Calculated properties

Ir5Si3 (R-3m) by r2SCAN -> α²F-weighted log-average phonon energy from r2SCAN 15.1 meV, λ<sub>ep</sub>⟨(ħω)²⟩ with the r²SCAN functional 136 meV²